Computed values

Crystal & Symmetry & System & Functional & Remark & Result \\
\hline
monoclinic WBaTeO5F2 & #14 & - & r2SCAN & - & B/G 2.04; longitudinal sound velocity 3.45 km s⁻¹; transverse sound velocity 1.88 km s⁻¹; average acoustic velocity 2.10 km s⁻¹; Debye temperature (ΘD) 252 K; minimum lattice thermal conductivity 0.65 W m⁻¹ K⁻¹ \\
tetragonal chromium monoboride & - & - & r2SCAN & the magnetic order is undecided & net spin moment 0.00 μB per atom \\
hexagonal CrBeSm3S7 & #173 & - & r2SCAN & - & maximum atomic-sphere spin moment excluding 4f moments 2.64 μ_B; average spin splitting within 1 eV below the valence band maximum 0.015 eV; mean spin-splitting energy over the first 1 eV of the unoccupied bands 0.017 eV; E(best non-AM order) − E(best AM order) 0.1 meV per magnetic atom \\
orthorhombic TiBa2S4 & #62 & S self-interstitial (S_i), under the most favorable growth conditions for the defect & r2SCAN+rVV10 with HSE06 band edges & - & formation energy (charge +2, Fermi level at VBM) -0.46 eV; formation energy (charge 0, Fermi level at VBM) 0.44 eV; formation energy (charge -1, Fermi level at VBM) 3.20 eV \\